DFT results

According to PBE+SOC, HfTi2N3 (C2/m) has a volume of the conventional unit cell of 124.2 Å³ and a number of atoms in the cell of 12. According to PET-OMat-S (machine-learned potential), kesterite Cu₂ZnGeS₄ has a unit-cell volume of 304.7 Å³, a number of atoms in the cell of 16 and a volume per atom of 19.04 Å³. At the PET-OMat-S+D3(BJ) (machine-learned potential) level, GaAl₂P₂N (I4̄m2, #119) shows a unit cell volume (Z = 2) of 195.0 Å³. According to r²SCAN, MoNi (P21/m) has a cell volume V of 51.52 Å³ and a number of atoms in the cell of 4. According to PBE, metacinnabar (HgS) has a volume of the conventional unit cell (Z = 4) of 215.0 Å³ and a volume per atom of 26.88 Å³. At the TPSS level, intermetallic Mg₂CoAl (P6₃/mmc, #194) shows a conventional cell volume of 132.7 Å³ and a number of atoms in the cell of 8. At the LDA level, B2PN (R3m) shows a volume of the unit cell (hexagonal axes, Z = 3) of 102.3 Å³. According to PBEsol, Ni₂GeSi (Pmc2₁, #26) has a conventional cell volume of 99.75 Å³, a number of formula units Z of 2 and a volume per atom of 12.47 Å³. According to r²SCAN, lithium beryllium chloride (Li₂BeCl₄) (Pmn2₁, #31) has a cell volume (Z = 2) of 302.0 Å³. According to r2SCAN+rVV10, Ag2ZnIn (Pmmn) has a unit-cell volume of 139.6 Å³ and a number of atoms in the cell of 8. At the HSE06+D3(BJ) level, Zn₂In₂S₂Se₃ (P3̄m1, #164) shows a unit cell volume of 202.1 Å³, a number of formula units Z of 1 and a volume per atom of 22.46 Å³. At the r²SCAN level, intermetallic CaYPd₆ (Fm3̄m, #225) shows a unit cell volume of 548.2 Å³ and a number of formula units Z of 4. At the LDA level, Pb₄CdSTe₄ (R3m, #160) shows a volume of the conventional unit cell (hexagonal axes, Z = 3) of 878.6 Å³. At the PBEsol level, Sc₅BSn₃ (P6₃/mcm, #193) shows a unit-cell volume (18 atoms) of 365.8 Å³. At the PBEsol level, intermetallic W₂CoAl₃ (R3̄m, #166) shows a unit-cell volume (hexagonal axes) of 242.4 Å³ and a number of formula units Z of 3. At the r²SCAN level, KScTi2O6 (P4/mmm) shows a unit cell volume of 112.6 Å³ and a number of formula units Z of 1. According to PET-OMAD-S (machine-learned potential), zinc silver antimonide (ZnAgSb) (F4̄3m, #216) has a unit-cell volume of 255.2 Å³, a number of atoms in the cell of 12 and a volume per atom of 21.27 Å³. At the r²SCAN level, scandium indium aluminum nitride (ScInAl₂N₄) (P3m1, #156) shows a conventional cell volume of 101.2 Å³ and a number of formula units Z of 1. At the r²SCAN level, AuScGeS3 (Cmcm) shows a unit cell volume (Z = 4) of 500.4 Å³. According to HSE06+D3(BJ), C₅H₈BrIN₂OTe (P1̄, #2) has a conventional cell volume (38 atoms) of 514.5 Å³. According to r2SCAN+U, copper magnesium chromium oxide (CuMg₃₀CrO₃₂) (P4/mmm, #123) has a unit cell volume of 596.5 Å³ and a number of atoms in the cell of 64. At the r²SCAN level, MgSO₄ (I4₁/amd, #141) shows a cell volume of 244.3 Å³ and a number of atoms in the cell of 24. At the r2SCAN+rVV10 level, Rb₃SbSe₄ (Pnma, #62) shows a volume of the unit cell of 1141 Å³ and a number of formula units Z of 4. At the r²SCAN level, lithium gallium fluoride (Li₃GaF₆) (R3, #146) shows a unit cell volume (hexagonal axes, Z = 3) of 288.3 Å³ and a volume per atom of 9.610 Å³.